Simulation summary

formula, symmetry, method, remark, result
Rb2Bi2SnS6, #147, r2SCAN, -, unit-cell volume (Z = 1) 324.4 Å³
Li2CrO2F, #164, r2SCAN+U, -, unit cell volume (Z = 1) 51.12 Å³
ordered Ge1.5Si1.5N4, #174, r2SCAN, -, volume of the conventional unit cell 158.5 Å³; number of atoms in the cell 14
Ir2BeB2, #194, r2SCAN, -, cell volume (10 atoms) 104.0 Å³
Cu9(PO4)8, P-1, r2SCAN+U, -, unit-cell volume (49 atoms) 584.1 Å³
Ru2RhCo, Pmm2, PBEsol, -, cell volume (Z = 1) 50.71 Å³
TaW2Mo2, I4/mmm, SevenNet-0 (machine-learned potential), -, cell volume 165.8 Å³; number of atoms in the cell 10
RbGaH3, #14, r2SCANh, -, unit-cell volume 373.6 Å³; number of formula units Z 4
Ca7GeRu16O48, #8, r2SCAN, -, cell volume V (Z = 2) 1804 Å³
CrMnZn2, #6, r2SCAN, -, cell volume 56.40 Å³; number of atoms in the cell 4
tetragonal lead(II) titanate, #99, HSE06, doubtful: it relaxed to a cell whose proportions differ from the given one's by over 8%, cell volume V (Z = 1) 67.51 Å³
GeSb2Se2Te2, Imm2, LDA, -, unit cell volume 398.6 Å³; number of atoms in the cell 14
BaAg2ZnSn, #44, PBEsol, -, conventional cell volume 239.5 Å³; number of atoms in the cell 10; volume per atom 23.95 Å³
BaLaFeTaO6, I-4, PET-OMat-S (machine-learned potential), -, cell volume 274.5 Å³; number of atoms in the cell 20
RaCeBr4, #15, r2SCAN+U, -, unit cell volume (Z = 4) 860.6 Å³
Y2Mn3P4, #164, r2SCAN+rVV10, -, unit-cell volume 361.1 Å³; number of atoms in the cell 18